Computed values

1. rhombohedral bismuth arsenide (R3m), (01-12) face: r2SCAN+D4 surface energy per unit area 0.46 J m⁻²